Within r2SCAN meta-GGA, MgAu5Ga in P4/mmm is found to have an energy above hull of 61 meV/atom, a cohesive energy of 3.34 eV/atom, a states at Fermi level of 0.32 per eV per atom, an unenhanced Sommerfeld coefficient of 5.32 mJ/(mol K²), a density of 14.19 g/cm³ and a formation energy with spin-orbit coupling of -0.248 eV/atom. intermetallic ScTiNb in P4/nmm, No. 129 was studied in r2SCAN meta-GGA, where its energy above hull equals 62 meV/atom, its cohesive energy equals 4.99 eV/atom, its states at Fermi level equals 0.87 per eV per atom, its unenhanced Sommerfeld coefficient equals 6.18 mJ/(mol K²) and its density equals 5.06 g/cm³. Zr2MnB2 (zirconium manganese boride) in P4/mbm, No. 127 was studied in r2SCAN meta-GGA, where its energy above hull equals 134 meV/atom, its cohesive energy equals 5.95 eV/atom, its states at Fermi level equals 0.70 per eV per atom, its unenhanced Sommerfeld coefficient equals 8.25 mJ/(mol K²) and its density equals 6.41 g/cm³. Within r²SCAN+rVV10, Cs3CrSe2S2 in Fmm2, No. 42 is found to have an energy above hull of 105 meV/atom, a cohesive energy of 3.31 eV/atom, a states at Fermi level of 0.38 per eV per atom, an unenhanced Sommerfeld coefficient of 7.20 mJ/(mol K²) and a density of 3.87 g/cm³.